Calculated properties

| formula | symmetry | theory | result |
|---|---|---|---|
| AuCu2O12V3 | C2/c | r2SCAN+U | unit cell volume 1080 Å³; number of atoms in the cell 72; volume per atom 15.00 Å³ |
| Fe2BP3O12 | P63/m | DFT-PBEsol | unit cell volume 418.0 Å³; number of atoms in the cell 36 |
| Ir5Ni2Ru2 | P-1 | DFT-r2SCAN | unit cell volume (Z = 1) 119.8 Å³ |
| WSeTe | P63mc | PBE+D3(BJ) | unit cell volume (Z = 2) 130.8 Å³; volume per atom 21.80 Å³ |
| BiF6KRb2 | R3 | SevenNet-l3i5 (machine-learned potential) | unit cell volume (hexagonal axes) 679.3 Å³; number of formula units Z 3 |
| NbO6ScSr2 | Fm-3m | DFT (LDA) | unit cell volume 506.4 Å³; number of atoms in the cell 40; volume per atom 12.66 Å³ |
| ZrTi2Rh | Cmcm | DFT-PBEsol | unit cell volume 277.6 Å³; number of formula units Z 4 |
| MoO6Te | R-3 | DFT-r2SCAN | unit cell volume (hexagonal axes, 24 atoms) 289.7 Å³ |
| Ba2O6SeSr | Fm-3m | TM | unit cell volume (40 atoms) 589.3 Å³; volume per atom 14.73 Å³ |
| RbSbO2 | C2/c | DFT (LDA) | unit cell volume (16 atoms) 306.8 Å³ |
| FeSc2Zr | Cmcm | DFT-PBEsol | unit cell volume (16 atoms) 309.0 Å³ |
| WNi4 | I4/m | DFT-r2SCAN | unit cell volume 113.5 Å³; number of formula units Z 2 |
| Li2P2Th | P-3m1 | HSE06+D3 | unit cell volume (Z = 1) 96.75 Å³; volume per atom 19.35 Å³ |
| N4Nb3Ta | Pm | PET-OMat-S (machine-learned potential) | unit cell volume 106.5 Å³; number of formula units Z 1 |
| HgO5Ti2 | P-1 | r2SCANh | unit cell volume 206.2 Å³; number of formula units Z 2 |
| Ac8O3Sn4 | Pmm2 | r2SCAN+rVV10 | unit cell volume (Z = 1) 468.9 Å³ |
| Cu2SnZr | P6_3/mmc | DFT-r2SCAN | unit cell volume 134.7 Å³; number of formula units Z 2; volume per atom 16.84 Å³ |
| stannite CdCu2SiTe4 | - | DFT (LDA) | unit cell volume 432.0 Å³; number of atoms in the cell 16 |
| In2PTe | R-3m | DFT-r2SCAN | unit cell volume (hexagonal axes, 12 atoms) 299.0 Å³; volume per atom 24.91 Å³ |
| Ga2In3P5 | I-4m2 | GFN1-xTB (tight binding) | unit cell volume (20 atoms) 491.4 Å³ |
| FeRuN4 | P21212 | DFT-PBEsol | unit cell volume 97.31 Å³; number of formula units Z 2 |
| Cd3Hg3Se5Te | P3m1 | DFT-r2SCAN | unit cell volume 363.2 Å³; number of atoms in the cell 12 |
| La2TiPt4Ge3 | P-4m2 | DFT-r2SCAN | unit cell volume (Z = 1) 195.7 Å³; volume per atom 19.57 Å³ |
| Ruddlesden–Popper Cl2Cs2I2Pb | - | DFT-PBEsol | unit cell volume (Z = 2) 596.7 Å³; volume per atom 42.62 Å³ |